First-principles data

At the DFT (PBEsol) level, rhombohedral Ir1 Ru1 Si4 (R-3m, rhombohedral) shows a cell volume (hexagonal axes, 18 atoms) of 268.7 Å³ and a volume per atom of 14.93 Å³.

According to DFT-LDA, cubic gallium selenide (Fm-3m, cubic) has a unit cell volume (Z = 4) of 156.8 Å³.

According to r2SCAN meta-GGA, CuMg30GaV16O72 (P3) has a unit cell volume (Z = 1) of 1189 Å³.

At the HSE03 level, Sn2CuIn (P4/mmm) shows a volume of the unit cell of 92.69 Å³ and a number of atoms in the cell of 4.

According to PBE+U, triclinic Cd1 Ni3 O4 (P1, triclinic) has a volume of the unit cell of 183.7 Å³ and a number of formula units Z of 2.

According to r2SCAN meta-GGA, ZrHf2W (P4/mmm) has a volume of the unit cell of 82.45 Å³ and a number of atoms in the cell of 4.

According to r2SCAN+D3(BJ), Rb2Au2SeS (Amm2) has a cell volume V of 363.0 Å³, a number of formula units Z of 2 and a volume per atom of 30.25 Å³.

At the vdW-DF-cx level, SrCuO2 (Cmcm) shows a unit cell volume of 228.2 Å³, a number of atoms in the cell of 16 and a volume per atom of 14.26 Å³.

At the r2SCAN meta-GGA level, Ba2(O2)F2 (I41md) shows a unit cell volume of 439.7 Å³ and a number of formula units Z of 4.

At the DFT (PBEsol) level, rhombohedral Cr1 Mg1 O2 (R-3m, rhombohedral) (remark: not the ground state) shows a unit cell volume (hexagonal axes, Z = 3) of 108.4 Å³.

At the EAM (force field) level, tetragonal Co1 Pt5 (P4/mmm, tetragonal) shows a unit-cell volume (Z = 1) of 85.95 Å³.

According to PET-OMat-S (machine-learned potential), GeSb2S2Te2 (I-4m2) has a unit cell volume (14 atoms) of 378.8 Å³.

According to r2SCAN+rVV10, monoclinic Ge2(OH)Br·H2O (Cm, monoclinic) has a volume of the conventional unit cell of 252.0 Å³, a number of formula units Z of 2 and a volume per atom of 15.75 Å³.

At the r2SCAN meta-GGA level, orthorhombic cesium dihydrogen arsenate shows a volume of the conventional unit cell of 1024 Å³, a number of formula units Z of 8 and a volume per atom of 16.00 Å³.

According to r2SCAN meta-GGA, tetragonal N1 Si1 Ti3 (P4/mmm, tetragonal) has a volume of the conventional unit cell (10 atoms) of 134.5 Å³.

At the DFT (PBEsol) level, tetragonal Ag1 As2 Ce1 (P4/nmm, tetragonal) shows a unit cell volume of 162.2 Å³, a number of atoms in the cell of 8 and a volume per atom of 20.28 Å³.